crystal & symmetry & system & method & remark & result \\
\hline
Zn2Ti3O8 & P21 & - & DD-RSH-CAM with spin-orbit coupling & - & calculated DD-RSH-CAM minimum direct gap minus fundamental gap 0.00 eV \\
P3 Sb1 Te4 Y8 & R-3m & - & r2SCAN+rVV10 & - & λ$_{dip}$ (reflectance) 740 nm; reflectance R(λ$_{dip}$) 20 % \\
half-Heusler MnIrSn & - & - & rVV10 & in its own antiferromagnetic order & magnetic moment per atom 0.00 μ_B/atom \\
Be2Ge2AsP3 & C2 & - & HSE06+SOC & - & undoped Seebeck coefficient along the best-conducting direction at 900 K 113 μV K⁻¹; Seebeck coeff. (intrinsic, 2nd most conductive direction, 900 K) 2 μV K⁻¹; zero-doping Seebeck coefficient at 900 K in the third most conductive principal direction 156 μV K⁻¹ \\
Cu2 Sn2 Sr1 & C2/m & - & DFT-r2SCAN & - & phonon energy at which the cumulative resistivity at 77 K reaches 50% of its total 9.9 meV \\
Co$_3$Al$_2$Si$_3$O$_{12}$ garnet & - & - & LAK & - & compression modulus 185 GPa \\
FeTa2O6 & P42/mnm & - & r2SCAN+rVV10 & - & E$_{form}$ -2.78 eV atom⁻¹ \\
Br9 Mn2 Pb1 Rb3 & P-3m1 & - & r2SCAN+U+rVV10 shifted to the HSE06 gap & - & static index of refraction (electronic only) 1.91; high-frequency dielectric constant ε$_∞$ 3.64; n(589 nm) 1.97; double refraction at long wavelengths 0.014; Δn(589 nm) 0.015; V$_d$ 19 \\
Au1 O3 Y1 & P2$_1$/m & - & DFT-r2SCAN & - & E$_{hull}$ 6 meV atom⁻¹; E$_{coh}$ 5.29 eV atom⁻¹; ρ 8.66 g/cc; formation energy per atom including spin-orbit coupling -2.094 eV atom⁻¹ \\
Pb2Pa2O7 & Cmmm & - & DFT-r2SCAN & - & E$_{hull}$ 25 meV atom⁻¹; E$_{coh}$ 6.39 eV atom⁻¹; ρ 9.64 g/cc; formation energy per atom including spin-orbit coupling -2.875 eV atom⁻¹ \\
Al1 B8 Mg3 & P6/mmm & - & DFT-r2SCAN & - & E$_{form}$ -0.18 eV atom⁻¹ \\
SF6 & C2/m & F vacancy, site 4i at 0.07 0 0.29 & r2SCAN+rVV10 with HSE06 band edges & - & (+/0) charge transition level above the VBM 3.19 eV; (+/0) charge transition level below the CBM 6.00 eV; (0/-) charge transition level above the VBM 6.62 eV; (0/-) charge transition level below the CBM 2.57 eV \\
Ta1 V2 & P-3m1 & - & DFT-r2SCAN & - & E$_{form}$ 0.07 eV atom⁻¹ \\
Al4 Cr4 Nb1 V3 & P-3m1 & - & DFT-r2SCAN & the magnetic order is undecided & magnetic moment per atom 0.32 μ_B/atom \\
V2 Zn3 & I4/mmm & - & DFT-r2SCAN & - & interband imaginary permittivity ε″ at 3 eV 21; interband imaginary permittivity ε″ at 5 eV 7.4 \\
Y3Co3Zn & Cmcm & - & DFT-r2SCAN & - & mean Bader effective charge Q$_B$ of Y 1.45 e; mean Bader effective charge Q$_B$ of Co -1.25 e; mean Bader effective charge Q$_B$ of Zn -0.62 e \\
SrAu2Ge2 & I4/mmm & - & DFT-r2SCAN & - & λ$_{dip}$ (reflectance) 620 nm; reflectance R(λ$_{dip}$) 42 % \\
Ag5 S6 Sr2 Y1 & C2/m & antisite strontium on the yttrium sublattice ($\mathrm{Sr_{Y}}$), at the chemical potential limit most favorable to the defect & r2SCAN with HSE06 band edges & - & E$_{form}$ (E$_F$ at midgap) -0.21 eV \\
Li2 O2 Sr1 & P-3m1 & - & DFT-r2SCAN & - & magnetic moment per atom 0.00 μ_B/atom \\
alpha-quartz SiO2 & P3221 & P on Si's site next to Zr on Si's site & DFT-HSE06 & - & binding energy E$_b$ (energy cost of separating the pair) for $\mathrm{P_{Si}}^{•}$ + $\mathrm{Zr_{Si}}^{×}$ -> ($\mathrm{P_{Si}}$-$\mathrm{Zr_{Si}}$)$^{•}$ 0.41 eV \\
(100)-oriented niobium diarsenide surface & C2/m & 12.2 Å thin film & DFT-r2SCAN & - & vacuum work function 4.88 eV \\
Ge1 Ni1 Ta1 & Pnma & - & DFT-r2SCAN & - & average volume per atom 14.0 A^3/atom \\
InGaAs$_2$(112) (P-4m2) [zincblende (110)]/CuBr(110) (F-43m) & - & - & r2SCAN+rVV10 with HSE06 band edges & not checked against measurements & valence band offset E$_v$(InGaAs$_2$) − E$_v$(CuBr) 0.71 eV; conduction band offset E$_c$(InGaAs$_2$) − E$_c$(CuBr) -0.92 eV \\
non-crystalline zinc gallium germanium oxide (Zn$_{0.42}$Ga$_{0.29}$Ge$_{0.29}$O$_{1.435}$) & - & - & r2SCAN+rVV10 & a learned potential made the glass & harmonic specific heat at 500 K 0.587 J/g·K; harmonic specific heat at 600 K 0.607 J/g·K \\
HfZrO4 & Pc & Ga on Hf's site next to Y on Hf's site, an ordered alloy & DFT-HSE06 & the host may rearrange around Ga_Hf–Y_Hf(+2); the host may rearrange around Ga_Hf(+1); the host may rearrange around Y_Hf(+1) & binding energy E$_b$ (energy cost of separating the pair) for $\mathrm{Ga_{Hf}}^{•}$ + $\mathrm{Y_{Hf}}^{•}$ -> ($\mathrm{Ga_{Hf}}$-$\mathrm{Y_{Hf}}$)$^{••}$ 0.96 eV \\
NaCrF4 & P21/c & - & r2SCAN+U & - & vibrational free energy at 50 K 55 meV atom⁻¹; vibrational free energy at 100 K 53 meV atom⁻¹; vibrational free energy at 200 K 42 meV atom⁻¹; vibrational free energy at 298 K 22 meV atom⁻¹; vibrational free energy at 600 K -76 meV atom⁻¹; vibrational free energy at 1000 K -264 meV atom⁻¹ \\
Ga1 Ni1 Ru2 Sc4 & R-3m & neutral gallium vacancy ($\mathrm{V_{Ga}}$), 32 atoms per supercell, pure elements as reference & DFT-PBEsol & - & formation enthalpy 1.56 eV \\
bilayer calcium ruthenate & Cmc2$_1$ & - & DFT-r2SCAN & - & mean Bader effective charge Q$_B$ of Ca 1.59 e; mean Bader effective charge Q$_B$ of Ru 1.82 e; mean Bader effective charge Q$_B$ of O -1.20 e \\
N1 Ni1 Ti5 & P4/mmm & - & DFT-r2SCAN & - & ρ 4.99 g/cc; E$_{hull}$ (compound itself excluded from the hull) 193 meV atom⁻¹; E$_{coh}$ 5.26 eV atom⁻¹; density of states at the Fermi level 0.64 per eV per atom \\
GeSb$_2$Te$_4$(0001) (R-3m) on BaO$_2$(001) (I4/mmm) & - & - & r2SCAN+rVV10 & - & interface separation energy 0.34 J m-2; shortest distance across the interface 3.40 Å; interface dipole potential step ΔV 0.11 eV \\
Cs3Rb4AgF8 & C2/m & - & r2SCAN+SOC & - & r2SCAN-calculated gap including spin-orbit effects 3.49 eV \\
Mn1 O24 P6 V5 & P1 & - & r2SCAN+U & - & depth of the other spin channel's band edge below the valence band maximum 0.20 eV; onset of opposite-spin states above the bottom of the conduction band 1.31 eV \\